With DFT-r2SCAN, we obtain for SrLa<sub>2</sub>Ta<sub>2</sub>N<sub>6</sub> [I4/mmm, no. 139] (for T = 300 K) a median heat-carrier speed in the most thermally conductive direction of 2.4 km s⁻¹ and a median lifetime of phonons carrying heat along the best-conducting direction of 6.3 ps.

With DFT-r2SCAN, we obtain for CaPd(BO<sub>3</sub>)<sub>2</sub> [R-3, no. 148] (for T = 300 K) a median group velocity of heat-carrying phonons along the direction of lowest thermal conductivity of 2.5 km s⁻¹ and a median lifetime of phonons carrying heat along the worst-conducting direction of 17 ps.

Calculations on NdPS [Pnma, no. 62] (for T = 600 K) with DFT-r2SCAN yield a median group velocity of heat-carrying phonons along the direction of lowest thermal conductivity of 1.9 km s⁻¹ and a median lifetime of phonons carrying heat along the worst-conducting direction of 9.7 ps.

With r2SCAN+rVV10, we obtain for FeNbS<sub>5</sub> [P2<sub>1</sub>/m, no. 11] (for T = 300 K) a median group velocity of heat-carrying phonons along the direction of lowest thermal conductivity of 1.3 km s⁻¹ and a median lifetime of phonons carrying heat along the worst-conducting direction of 28 ps.

Calculations on ZrGeSe₃S [Cmc2₁] (calculated at 600 K) with r2SCAN+rVV10 yield a median group velocity of heat-carrying phonons along the direction of lowest thermal conductivity of 1.2 km s⁻¹ and a median lifetime of phonons carrying heat along the worst-conducting direction of 39 ps.

Calculations on Nd<sub>3</sub>AgSiS<sub>7</sub> [P6<sub>3</sub>, no. 173] (for T = 300 K) with DFT-r2SCAN yield a median group velocity of heat-carrying phonons along the direction of lowest thermal conductivity of 1.6 km s⁻¹ and a median lifetime of phonons carrying heat along the worst-conducting direction of 16 ps.

With r2SCAN+U, we obtain for Rb2CrF5 [Pnma] (at 300 K) a median heat-carrier speed in the most thermally conductive direction of 1.5 km s⁻¹ and a median lifetime of phonons carrying heat along the best-conducting direction of 2.4 ps.

With DFT-r2SCAN, we obtain for ZrAsO<sub>4</sub> [Cm, no. 8] (for T = 600 K) a median heat-carrier speed in the most thermally conductive direction of 2.3 km s⁻¹ and a median lifetime of phonons carrying heat along the best-conducting direction of 2.8 ps.

With r2SCAN+rVV10, we obtain for SiSeS [Cmmm, no. 65] (for T = 600 K) a median heat-carrier speed in the most thermally conductive direction of 3.2 km s⁻¹ and a median lifetime of phonons carrying heat along the best-conducting direction of 3.0 ps.

With r2SCAN+U, we obtain for Cs<sub>2</sub>CoSiO<sub>4</sub> [Cmc2<sub>1</sub>, no. 36] (for T = 300 K) a median group velocity of heat-carrying phonons along the direction of lowest thermal conductivity of 1.2 km s⁻¹ and a median lifetime of phonons carrying heat along the worst-conducting direction of 9.3 ps.

Calculations on BaNi2S4 [P21/m] (at 300 K) with DFT-r2SCAN yield a median group velocity of heat-carrying phonons along the direction of lowest thermal conductivity of 1.8 km s⁻¹ and a median lifetime of phonons carrying heat along the worst-conducting direction of 24 ps.

With DFT-r2SCAN, we obtain for Ca<sub>2</sub>Zn<sub>2</sub>As<sub>3</sub> [C2/m, no. 12] (for T = 300 K) a median group velocity of heat-carrying phonons along the direction of lowest thermal conductivity of 1.6 km s⁻¹ and a median lifetime of phonons carrying heat along the worst-conducting direction of 9.2 ps.